Computed values

According to r2SCAN, PtGe2 (space group Pnnm) has a cell volume (Z = 2) of 106.2 Å³ and a volume per atom of 17.70 Å³. At the r2SCAN level, α-Al₂O₃ shows a cell volume (hexagonal axes) of 254.9 Å³ and a number of formula units Z of 6. At the r2SCAN+rVV10 level, Y₄RuZn₃ (space group P4/mmm) shows a cell volume of 172.6 Å³ and a number of atoms in the cell of 8. According to PBEsol, LaYSc₂Zn₂In₂ (space group P-4m2) has a cell volume of 185.0 Å³ and a number of formula units Z of 1.